Crystal; Symmetry; Theory; Remark; Result
Hg4Se3S; Pmn2_1, orthorhombic; r2SCAN + SOC; The undoped crystal's own electrons and holes change the coefficient by 10 μV/K or more up to 10¹⁹ per cm³ at 300 K, up to 10²⁰ at 600 K and up to 10²⁰ at 900 K, and the second set's often at heavier doping and lower temperature too. Those values, of which some even have their sign reversed, hang on the gap, and on giving electrons and holes the same relaxation time. r2SCAN usually makes a gap too narrow. HSE06 gives these bands a gap of 0.01 eV; "intrinsic a-axis conductivity normalised by the relaxation time τ at 300 K 0.87 ×10¹⁸ per Ω m s; intrinsic a-axis conductivity normalised by the relaxation time τ at 600 K 2.2 ×10¹⁸ per Ω m s; intrinsic a-axis conductivity normalised by the relaxation time τ at 900 K 3.8 ×10¹⁸ per Ω m s; intrinsic electrical conductivity in the b direction divided by the relaxation time at 300 K 0.81 ×10¹⁸ per Ω m s; intrinsic electrical conductivity in the b direction divided by the relaxation time at 600 K 2.1 ×10¹⁸ per Ω m s; intrinsic electrical conductivity in the b direction divided by the relaxation time at 900 K 3.7 ×10¹⁸ per Ω m s"
PtS; P42/m; r2SCAN + SOC; The undoped crystal's own electrons and holes change the coefficient by 10 μV/K or more up to 10¹⁹ per cm³ at 600 K and up to 10²⁰ at 900 K, and the second set's often at heavier doping and lower temperature too. Those values, of which some even have their sign reversed, hang on the gap, and on giving electrons and holes the same relaxation time. r2SCAN usually makes a gap too narrow. HSE06 gives these bands a gap of 1.19 eV; "intrinsic conductivity normalised by the relaxation time τ at 300 K 0.0011 ×10¹⁸ per Ω m s; intrinsic conductivity normalised by the relaxation time τ at 600 K 0.19 ×10¹⁸ per Ω m s; intrinsic conductivity normalised by the relaxation time τ at 900 K 1.3 ×10¹⁸ per Ω m s"
MoS2; P-6m2; HSE06 + SOC; -; "intrinsic a-axis conductivity normalised by the relaxation time τ at 900 K 0.00024 ×10¹⁸ per Ω m s; undoped electrical conductivity over relaxation time along the c axis at 900 K 0.00013 ×10¹⁸ per Ω m s"
inverse perovskite Sr3SbN; -; r2SCAN + SOC; The undoped crystal's own electrons and holes change the coefficient by 10 μV/K or more up to 10¹⁸ per cm³ at 600 K and up to 10¹⁹ at 900 K, and the second set's often at heavier doping and lower temperature too. Those values, of which some even have their sign reversed, hang on the gap, and on giving electrons and holes the same relaxation time. r2SCAN usually makes a gap too narrow. HSE06 gives these bands a gap of 0.86 eV; "intrinsic conductivity normalised by the relaxation time τ at 300 K 9.5e-05 ×10¹⁸ per Ω m s; intrinsic conductivity normalised by the relaxation time τ at 600 K 0.035 ×10¹⁸ per Ω m s; intrinsic conductivity normalised by the relaxation time τ at 900 K 0.33 ×10¹⁸ per Ω m s"
CaZn3O4; Amm2, orthorhombic; r2SCAN + SOC; -; intrinsic conductivity normalised by the relaxation time τ at 900 K 0.00034 ×10¹⁸ per Ω m s
Ga5P3Se3; Pmm2, orthorhombic; r2SCAN + SOC; The undoped crystal's own electrons and holes change the coefficient by 10 μV/K or more up to 10¹⁸ per cm³ at 900 K, and the second set's often at heavier doping and lower temperature too. Those values hang on the gap, and on giving electrons and holes the same relaxation time. r2SCAN usually makes a gap too narrow. HSE06 gives these bands a gap of 1.58 eV; "intrinsic conductivity normalised by the relaxation time τ at 600 K 0.00017 ×10¹⁸ per Ω m s; intrinsic conductivity normalised by the relaxation time τ at 900 K 0.0095 ×10¹⁸ per Ω m s"
CuSbAs2; I-42d, tetragonal; r2SCAN + SOC; The undoped crystal's own electrons and holes change the coefficient by 10 μV/K or more up to 10²⁰ per cm³ at 300 K, up to 10²⁰ at 600 K and up to 10²¹ at 900 K, and the second set's often at heavier doping and lower temperature too. Those values hang on the overlap, and on giving electrons and holes the same relaxation time. r2SCAN can close a real gap. HSE06 gives these bands no gap; "intrinsic a-axis conductivity normalised by the relaxation time τ at 300 K 33 ×10¹⁸ per Ω m s; intrinsic a-axis conductivity normalised by the relaxation time τ at 600 K 40 ×10¹⁸ per Ω m s; intrinsic a-axis conductivity normalised by the relaxation time τ at 900 K 50 ×10¹⁸ per Ω m s; undoped electrical conductivity over relaxation time along the c axis at 300 K 38 ×10¹⁸ per Ω m s; undoped electrical conductivity over relaxation time along the c axis at 600 K 44 ×10¹⁸ per Ω m s; undoped electrical conductivity over relaxation time along the c axis at 900 K 53 ×10¹⁸ per Ω m s"
Mo2SeS3; P-6m2; r2SCAN + SOC; The undoped crystal's own electrons and holes change the coefficient by 10 μV/K or more up to 10¹⁹ per cm³ at 900 K, and the second set's often at heavier doping and lower temperature too. Those values hang on the gap, and on giving electrons and holes the same relaxation time. r2SCAN usually makes a gap too narrow; "intrinsic a-axis conductivity normalised by the relaxation time τ at 600 K 0.0035 ×10¹⁸ per Ω m s; intrinsic a-axis conductivity normalised by the relaxation time τ at 900 K 0.091 ×10¹⁸ per Ω m s"
MgZnPtO4; Imma; r2SCAN + SOC; -; "intrinsic a-axis conductivity normalised by the relaxation time τ at 900 K 0.0011 ×10¹⁸ per Ω m s; intrinsic electrical conductivity in the b direction divided by the relaxation time at 900 K 0.00095 ×10¹⁸ per Ω m s; undoped electrical conductivity over relaxation time along the c axis at 900 K 0.0011 ×10¹⁸ per Ω m s"
BaTaS3; P6_3/mmc, hexagonal; r2SCAN + SOC; The undoped crystal's own electrons and holes change the coefficient by 10 μV/K or more up to 10²¹ per cm³ at 300 K, up to 10²¹ at 600 K and up to 10²¹ at 900 K, and the second set's often at heavier doping and lower temperature too. Those values, of which some even have their sign reversed, hang on the overlap, and on giving electrons and holes the same relaxation time. r2SCAN can close a real gap; "intrinsic conductivity normalised by the relaxation time τ at 300 K 110 ×10¹⁸ per Ω m s; intrinsic conductivity normalised by the relaxation time τ at 600 K 110 ×10¹⁸ per Ω m s; intrinsic conductivity normalised by the relaxation time τ at 900 K 110 ×10¹⁸ per Ω m s"
MgZnSi2P4; I-4, tetragonal; r2SCAN + SOC; -; "intrinsic a-axis conductivity normalised by the relaxation time τ at 900 K 0.00033 ×10¹⁸ per Ω m s; undoped electrical conductivity over relaxation time along the c axis at 900 K 0.00026 ×10¹⁸ per Ω m s"
dithallium tritelluride (Tl2Te3); C2/c, monoclinic; HSE06 + SOC; -; "undoped electrical conductivity over relaxation time along the best-conducting direction at 600 K 0.015 ×10¹⁸ per Ω m s; undoped electrical conductivity over relaxation time along the best-conducting direction at 900 K 0.27 ×10¹⁸ per Ω m s; undoped conductivity-to-relaxation-time ratio in the second most conductive principal direction at 600 K 0.0077 ×10¹⁸ per Ω m s; undoped conductivity-to-relaxation-time ratio in the second most conductive principal direction at 900 K 0.15 ×10¹⁸ per Ω m s; intrinsic conductivity per relaxation time σ/τ at 600 K along the least conductive axis 0.0072 ×10¹⁸ per Ω m s; intrinsic conductivity per relaxation time σ/τ at 900 K along the least conductive axis 0.14 ×10¹⁸ per Ω m s"
Ca2NbN3; C2/c, monoclinic; r2SCAN + SOC; -; intrinsic conductivity normalised by the relaxation time τ at 900 K 0.00092 ×10¹⁸ per Ω m s
Ca5Ga2Sb6; Pbam, orthorhombic; r2SCAN + SOC; The undoped crystal's own electrons and holes change the coefficient by 10 μV/K or more up to 10¹⁹ per cm³ at 300 K, up to 10²⁰ at 600 K and up to 10²⁰ at 900 K, and the second set's often at heavier doping and lower temperature too. Those values, of which some even have their sign reversed, hang on the gap, and on giving electrons and holes the same relaxation time. r2SCAN usually makes a gap too narrow. HSE06 gives these bands a gap of 0.30 eV; "undoped electrical conductivity over relaxation time along the c axis at 300 K 1.1 ×10¹⁸ per Ω m s; undoped electrical conductivity over relaxation time along the c axis at 600 K 7.0 ×10¹⁸ per Ω m s; undoped electrical conductivity over relaxation time along the c axis at 900 K 15 ×10¹⁸ per Ω m s"
RbPt2Se3; R-3m; HSE06 + SOC; -; "intrinsic a-axis conductivity normalised by the relaxation time τ at 900 K 0.0014 ×10¹⁸ per Ω m s; undoped electrical conductivity over relaxation time along the c axis at 900 K 0.00060 ×10¹⁸ per Ω m s"
monoclinic zinc diarsenide; -; r2SCAN + SOC; The undoped crystal's own electrons and holes change the coefficient by 10 μV/K or more up to 10¹⁸ per cm³ at 600 K and up to 10¹⁹ at 900 K, and the second set's often at heavier doping and lower temperature too. Those values hang on the gap, and on giving electrons and holes the same relaxation time. r2SCAN usually makes a gap too narrow. HSE06 gives these bands a gap of 0.91 eV; "intrinsic conductivity per relaxation time σ/τ at 300 K along the least conductive axis 3.3e-05 ×10¹⁸ per Ω m s; intrinsic conductivity per relaxation time σ/τ at 600 K along the least conductive axis 0.011 ×10¹⁸ per Ω m s; intrinsic conductivity per relaxation time σ/τ at 900 K along the least conductive axis 0.088 ×10¹⁸ per Ω m s"
Cu2SiSe3; Cc, monoclinic; r2SCAN + SOC; The undoped crystal's own electrons and holes change the coefficient by 10 μV/K or more up to 10¹⁸ per cm³ at 600 K and up to 10¹⁹ at 900 K, and the second set's often at heavier doping and lower temperature too. Those values, of which some even have their sign reversed, hang on the gap, and on giving electrons and holes the same relaxation time. r2SCAN usually makes a gap too narrow. HSE06 gives these bands a gap of 1.37 eV; "undoped electrical conductivity over relaxation time along the best-conducting direction at 600 K 0.011 ×10¹⁸ per Ω m s; undoped electrical conductivity over relaxation time along the best-conducting direction at 900 K 0.18 ×10¹⁸ per Ω m s; undoped conductivity-to-relaxation-time ratio in the second most conductive principal direction at 600 K 0.0059 ×10¹⁸ per Ω m s; undoped conductivity-to-relaxation-time ratio in the second most conductive principal direction at 900 K 0.092 ×10¹⁸ per Ω m s; intrinsic conductivity per relaxation time σ/τ at 600 K along the least conductive axis 0.0058 ×10¹⁸ per Ω m s; intrinsic conductivity per relaxation time σ/τ at 900 K along the least conductive axis 0.086 ×10¹⁸ per Ω m s"
CuPt-ordered In2AsP; -; HSE06 + SOC; -; "intrinsic a-axis conductivity normalised by the relaxation time τ at 600 K 0.0020 ×10¹⁸ per Ω m s; intrinsic a-axis conductivity normalised by the relaxation time τ at 900 K 0.043 ×10¹⁸ per Ω m s; undoped electrical conductivity over relaxation time along the c axis at 600 K 0.0018 ×10¹⁸ per Ω m s; undoped electrical conductivity over relaxation time along the c axis at 900 K 0.038 ×10¹⁸ per Ω m s"
zirconium pentatelluride (ZrTe5); Cm, monoclinic; r2SCAN + SOC; The undoped crystal's own electrons and holes change the coefficient by 10 μV/K or more up to 10¹⁸ per cm³ at 300 K, up to 10¹⁹ at 600 K and up to 10²⁰ at 900 K, and the second set's often at heavier doping and lower temperature too. Those values hang on the gap, and on giving electrons and holes the same relaxation time. r2SCAN usually makes a gap too narrow. HSE06 gives these bands a gap of 0.29 eV; "intrinsic conductivity normalised by the relaxation time τ at 300 K 0.040 ×10¹⁸ per Ω m s; intrinsic conductivity normalised by the relaxation time τ at 600 K 0.94 ×10¹⁸ per Ω m s; intrinsic conductivity normalised by the relaxation time τ at 900 K 3.5 ×10¹⁸ per Ω m s"
AuScSnTe3; P2_1/m, monoclinic; r2SCAN + SOC; The undoped crystal's own electrons and holes change the coefficient by 10 μV/K or more up to 10¹⁹ per cm³ at 600 K and up to 10²⁰ at 900 K, and the second set's often at heavier doping and lower temperature too. Those values hang on the gap, and on giving electrons and holes the same relaxation time. r2SCAN usually makes a gap too narrow. HSE06 gives these bands a gap of 0.54 eV; "intrinsic conductivity normalised by the relaxation time τ at 300 K 0.014 ×10¹⁸ per Ω m s; intrinsic conductivity normalised by the relaxation time τ at 600 K 0.60 ×10¹⁸ per Ω m s; intrinsic conductivity normalised by the relaxation time τ at 900 K 2.6 ×10¹⁸ per Ω m s"
ZnIn2Te2S2; P1, triclinic; HSE06 + SOC; -; intrinsic conductivity normalised by the relaxation time τ at 900 K 0.00011 ×10¹⁸ per Ω m s
BaAgScSe2S; Cmcm, orthorhombic; HSE06 + SOC; -; "intrinsic a-axis conductivity normalised by the relaxation time τ at 900 K 0.00011 ×10¹⁸ per Ω m s; intrinsic electrical conductivity in the b direction divided by the relaxation time at 900 K 4.1e-05 ×10¹⁸ per Ω m s; undoped electrical conductivity over relaxation time along the c axis at 900 K 3.8e-05 ×10¹⁸ per Ω m s"
AgZn2GaO4; I-42m, tetragonal; r2SCAN + SOC; The undoped crystal's own electrons and holes change the coefficient by 10 μV/K or more up to 10¹⁹ per cm³ at 600 K and up to 10²⁰ at 900 K, and the second set's often at heavier doping and lower temperature too. Those values, of which some even have their sign reversed, hang on the gap, and on giving electrons and holes the same relaxation time. r2SCAN usually makes a gap too narrow. HSE06 gives these bands a gap of 1.60 eV; "intrinsic a-axis conductivity normalised by the relaxation time τ at 300 K 0.0010 ×10¹⁸ per Ω m s; intrinsic a-axis conductivity normalised by the relaxation time τ at 600 K 0.20 ×10¹⁸ per Ω m s; intrinsic a-axis conductivity normalised by the relaxation time τ at 900 K 1.2 ×10¹⁸ per Ω m s; undoped electrical conductivity over relaxation time along the c axis at 300 K 0.0011 ×10¹⁸ per Ω m s; undoped electrical conductivity over relaxation time along the c axis at 600 K 0.20 ×10¹⁸ per Ω m s; undoped electrical conductivity over relaxation time along the c axis at 900 K 1.3 ×10¹⁸ per Ω m s"
BaZnBi2; I4/mmm, tetragonal; HSE06 + SOC; -; "intrinsic a-axis conductivity normalised by the relaxation time τ at 300 K 110 ×10¹⁸ per Ω m s; intrinsic a-axis conductivity normalised by the relaxation time τ at 600 K 140 ×10¹⁸ per Ω m s; intrinsic a-axis conductivity normalised by the relaxation time τ at 900 K 170 ×10¹⁸ per Ω m s; undoped electrical conductivity over relaxation time along the c axis at 300 K 11 ×10¹⁸ per Ω m s; undoped electrical conductivity over relaxation time along the c axis at 600 K 11 ×10¹⁸ per Ω m s; undoped electrical conductivity over relaxation time along the c axis at 900 K 11 ×10¹⁸ per Ω m s"